Calculated properties

V₈BaO₁₆ (space group P-1) | r2SCAN | conventional cell volume (Z = 1) 285.8 Å³
Mg3Hg3S5Se (space group P3m1) | PET-OMat-S (machine-learned potential) | conventional cell volume 307.0 Å³ | number of formula units Z 1
Li2TaNbO6 (space group R3) | PBE | conventional cell volume (hexagonal axes) 345.4 Å³ | number of atoms in the cell 30 | volume per atom 11.51 Å³
ZrMn₅Y₄O₁₅ (space group P1) | r²SCAN+U | conventional cell volume 620.5 Å³ | number of atoms in the cell 50
RuAl (ruthenium aluminide) (space group Pm) | HSE06 | conventional cell volume (8 atoms) 108.3 Å³
YbMg2Sb2 (space group P-3m1) | r²SCAN+rVV10 | conventional cell volume 137.4 Å³ | number of atoms in the cell 5 | volume per atom 27.48 Å³
U₃B₁₆ (space group Amm2) | PBE | conventional cell volume (38 atoms) 388.0 Å³ | volume per atom 10.21 Å³
CsYCdSe3 (space group Cmcm) | r²SCAN+rVV10 | conventional cell volume (24 atoms) 745.4 Å³ | volume per atom 31.06 Å³
Cu₄Cs₄TeSe₃ (space group Cm) | PBEsol | conventional cell volume 878.5 Å³ | number of formula units Z 2
Nb2MoTe6 (space group C2/m) | rev-vdW-DF2 | conventional cell volume 476.6 Å³ | number of formula units Z 2
BiKCs₂Cl₆ (space group P2₁/c) | r²SCAN+rVV10 | conventional cell volume (20 atoms) 692.2 Å³
Al₂SrSi₂ (space group P-3m1) | SevenNet-l3i5 (machine-learned potential) | conventional cell volume (Z = 1) 114.2 Å³
Bi3AsTe6 (space group R3m) | HSE06 | conventional cell volume (hexagonal axes, 30 atoms) 1030 Å³ | volume per atom 34.34 Å³
CdBe4Te5 (space group C2) | r²SCAN+rVV10 | conventional cell volume (Z = 4) 979.2 Å³
W₃HfN₂ (space group P4mm) | PET-OMat-S (machine-learned potential) | conventional cell volume (Z = 1) 76.60 Å³
AlHfZn4 (space group P6/mmm) | r²SCAN+D3(BJ)-ATM | conventional cell volume (Z = 1) 92.34 Å³
Cu₂Se (copper(I) selenide) (space group Pn-3m) | r²SCAN0 | conventional cell volume 140.8 Å³ | number of formula units Z 2
TiLi₂K₂Se₄ (space group C222) | PBEsol | conventional cell volume 472.9 Å³ | number of formula units Z 2
NiCoPd₂Sb₈ (space group P-1) | HSE06 | conventional cell volume 255.7 Å³ | number of formula units Z 1
InAg₂LaO₄ (space group P-3m1) | rMS-RPBEl | conventional cell volume (Z = 1) 141.4 Å³
Mg₃B₂O₆ (space group Pnnm) | PET-OMat-S (machine-learned potential) | conventional cell volume 210.9 Å³ | number of formula units Z 2
Zn₆Mn (space group Fm-3m) | r2SCAN | conventional cell volume (28 atoms) 420.6 Å³
Hg4SrZn3O8 (space group R-3m) | r2SCAN | conventional cell volume (hexagonal axes, Z = 3) 714.5 Å³ | volume per atom 14.89 Å³
AlZnSbSe (space group Pmn2₁) | HSE06 | conventional cell volume 209.6 Å³ | number of atoms in the cell 8 | volume per atom 26.20 Å³